Q: What does PBEsol give for NiSnSb in F$\bar{4}$3m?
A: The unit-cell volume is 246.5 Å³, the number of formula units Z is 4 and the volume per atom is 20.54 Å³.

Task: estimate the r2SCAN result for Sr2Ca2Mg7N8 in P3m1.
Answer: unit cell volume 256.9 Å³, number of atoms in the cell 19 and volume per atom 13.52 Å³

Task: estimate the LDA result for GeBi$_2$Se$_4$ in I$\bar{4}$m2.
Answer: unit cell volume 366.3 Å³ and number of atoms in the cell 14

Q: What does PBEsol give for Ni$_2$InAl$_3$ in Fmm2?
A: The volume of the unit cell (24 atoms) is 354.7 Å³ and the volume per atom is 14.78 Å³.